Task: estimate the r2SCAN result for KB4O6Br [P3].
Answer: volume of the unit cell (12 atoms) 245.5 Å³

Task: estimate the revPBE result for Cu2ScAlO4 [P-3m1].
Answer: volume of the conventional unit cell 95.17 Å³ and number of atoms in the cell 8